Simulation summary

Formula, Space group, Theory, Crystallographic density Dx [g/cm3], Decomposition energy (negative if stable) [meV per atom], Cohesive energy per atom [eV/atom], DOS(EF) [per eV per atom]
AlInN2Ti4, P-3m1, r²SCAN+rVV10, 5.52, 5, 5.74, 0.45